Calculated properties

formula & space group & functional & result \\
\hline
PbMn$_{2}$ThO$_{6}$ & Pmc2$_{1}$ & r²SCAN+rVV10 & unit cell volume 240.0 Å³; number of atoms in the cell 20 \\
K$_{2}$SbNbO$_{6}$ & Pmm2 & PBEsol & cell volume V 126.5 Å³; number of formula units Z 1 \\